First-principles data

At the r2SCAN meta-GGA level, CaTaSbO6 (P-31c) (remark: without LO-TO splitting) shows a top optical phonon of 734 cm⁻¹.

At the MACE-MPA-0+D3(BJ) (machine-learned potential) level, ThLiNSe (R-3m, rhombohedral) (shear strain of +4.5% between the [11-20] and [1-100] directions) (remark: without LO-TO splitting) shows a top optical phonon of 552 cm⁻¹.

At the PET-OMAD-S (machine-learned potential) level, Ba6As3P (Cm) (remark: without LO-TO splitting) shows a top optical phonon of 191 cm⁻¹.

At the DFT (PBEsol) level, BiPb4 (P-3m1, trigonal) (remark: without LO-TO splitting) shows a top optical phonon of 69 cm⁻¹.

At the CHGNet 0.3.0+D3(BJ) (machine-learned potential) level, VSc3O4Br4 (Fmm2, orthorhombic) (remark: without LO-TO splitting) shows a top optical phonon of 529 cm⁻¹.

According to r2SCAN meta-GGA, HgNd2O4 (C2/m, monoclinic) (remark: without LO-TO splitting) has a top optical phonon of 661 cm⁻¹.

At the DFT (PBEsol) level, NiAlF6 (R-3, rhombohedral) (remark: without LO-TO splitting) shows a top optical phonon of 623 cm⁻¹.

According to r2SCAN meta-GGA, Hf3Ba2O8 (C2/m, monoclinic) (remark: without LO-TO splitting) has a top optical phonon of 665 cm⁻¹.

At the optPBE-vdW level, Cu2CdSnSSe3 (Cm) (remark: without LO-TO splitting) shows a top optical phonon of 281 cm⁻¹.

At the PET-MAD-S 1.6 (machine-learned potential) level, Cu3TlO2 (P2, monoclinic) (remark: without LO-TO splitting) shows a top optical phonon of 725 cm⁻¹.

At the r2SCAN meta-GGA level, CsAlF4·2H2O (C2/c) (remark: without LO-TO splitting) shows a top optical phonon of 3316 cm⁻¹.

According to MACE-MPA-0 (machine-learned potential), MgHg2PbTe4 (I-4, tetragonal) (remark: without LO-TO splitting) has a top optical phonon of 204 cm⁻¹.

According to r²SCAN+rVV10, Ba4As2O (I4mm) (remark: without LO-TO splitting) has a top optical phonon of 259 cm⁻¹.

At the r²SCANh level, Ti2SnO6 (P42/mnm) (remark: without LO-TO splitting) shows a top optical phonon of 811 cm⁻¹.

At the MACE-MPA-0 (machine-learned potential) level, Zr3HfC2As2 (P3m1, trigonal) (remark: without LO-TO splitting) shows a top optical phonon of 419 cm⁻¹.

At the r²SCAN+rVV10 level, C12H12N10O10S2Zn (P-1) (remark: without LO-TO splitting) shows a top optical phonon of 3272 cm⁻¹.

At the r2SCAN meta-GGA level, Ni2In-type CaH2 (P63/mmc) (remark: has imaginary modes; without LO-TO splitting) shows a top optical phonon of 1183 cm⁻¹.

At the DFT-LDA level, Nb2Li2Se3Te (P3m1, trigonal) (remark: without LO-TO splitting) shows a top optical phonon of 393 cm⁻¹.

At the r2SCAN meta-GGA level, NaGe2H3O5 (P1, triclinic) (remark: without LO-TO splitting) shows a top optical phonon of 3708 cm⁻¹.

At the HSE06 hybrid DFT level, ZrNiF6 (Fm-3m, cubic) ((001) in-plane biaxial strain of +1.5%, no out-of-plane cell relaxation) (remark: without LO-TO splitting) shows a top optical phonon of 643 cm⁻¹.

At the DFT (PBEsol) level, Ba2GaO4 (I4/mmm) (remark: without LO-TO splitting) shows a top optical phonon of 503 cm⁻¹.

According to rVV10, argon (Pm-3n, cubic) (at p = 3 GPa) (remark: without LO-TO splitting) has a top optical phonon of 219 cm⁻¹.

At the r2SCAN meta-GGA level, Ni2Nb (Immm, orthorhombic) (biaxially strained by +3.6% in the (001) plane) (remark: without LO-TO splitting) shows a top optical phonon of 232 cm⁻¹.

At the r2SCAN meta-GGA level, Sn6Si3Ge (R3m, rhombohedral) (uniaxial [11-20] strain of -0.5%) (remark: without LO-TO splitting) shows a top optical phonon of 362 cm⁻¹.

At the vdW-DF3-opt2 level, pyrochlore Y2Ti2O7 (Fd-3m) (remark: without LO-TO splitting) shows a top optical phonon of 767 cm⁻¹.

According to DFT (PBEsol), RuZrSr2O6 (Fm-3m, cubic) (remark: without LO-TO splitting) has a top optical phonon of 833 cm⁻¹.

At the PET-OMat-S (machine-learned potential) level, Y3As4 (I-43d) (remark: without LO-TO splitting) shows a top optical phonon of 190 cm⁻¹.

According to DFT (PBEsol), Sn3RuLa (I4mm, tetragonal) (remark: without LO-TO splitting) has a top optical phonon of 254 cm⁻¹.

According to r²SCAN+rVV10, InBaAsO (Pmc21, orthorhombic) (remark: without LO-TO splitting) has a top optical phonon of 476 cm⁻¹.

According to r2SCAN meta-GGA, B2 RhTi (Pm-3m, cubic) (remark: has imaginary modes; without LO-TO splitting) has a top optical phonon of 188 cm⁻¹.

According to PET-MAD-S 1.6 (machine-learned potential), Hg5SSe3Te (R3m, rhombohedral) (remark: without LO-TO splitting) has a top optical phonon of 248 cm⁻¹.

According to r²SCAN+U, VSn2BaF8 (P-1, triclinic) (remark: without LO-TO splitting) has a top optical phonon of 470 cm⁻¹.